DFT results

| crystal | space group | functional | atomic volume [Å^3/atom] |
|---|---|---|---|
| Sc12Co5Sn | Immm | r2SCAN | 19.5 |